Ni2Be4C in I4/mmm
functional: r²SCAN
volume of the unit cell: 115.2 Å³
number of formula units Z: 2
volume per atom: 8.230 Å³

BaSbH in P4/nmm
functional: r2SCAN+rVV10
unit cell volume: 173.9 Å³
number of atoms in the cell: 6

AgGdCuI5 in Cc
functional: r²SCAN
unit cell volume (Z = 4): 1185 Å³

CaSnSe2 in P4/mmm
functional: r²SCAN
cell volume (4 atoms): 107.2 Å³